crystal & symmetry & method & remark & result \\
\hline
Si2Se3 & R-3c, No. 167 & r²SCAN+rVV10 & - & magnetic moment per formula unit 0.00 μB \\
SiN2 & Pa-3 & r²SCAN & - & magnetic moment 0.00 μB per formula unit \\
Co4IrHf & F-43m, No. 216 & TM & - & total magnetic moment per formula unit 6.30 μB \\
MnCo3Ag3O8 & R-3m, No. 166 & PBE+U & another spin order may be lower & magnetic moment per formula unit 3.0 μB \\
SnNi14Nb & P4/mmm, No. 123 & r²SCAN & - & magnetic moment 6.2 μB/formula unit \\
Ga3Al4Si3As6 & R3m & r²SCAN & - & net moment 0.00 μB/formula unit \\
RuSnS & Pmn21, No. 31 & r²SCAN & - & total spin moment per formula unit 0.00 μB \\
Mn2BaAs2O & P4/mmm, No. 123 & AM05 & - & total magnetic moment per formula unit 0.00 μB \\
C10H16Br2N2Ni & P-1, No. 2 & r²SCAN+rVV10 & - & net magnetic moment 0.00 μB per formula unit \\
FeMnS2 & Pmn21, No. 31 & r²SCAN & - & total magnetic moment per formula unit 0.00 μB \\
NbRhSb & F-43m & PBE & - & total spin moment 0.83 μB per formula unit \\
full-Heusler Co2MnGe & - & LDA & - & total spin moment 5.00 μB/formula unit \\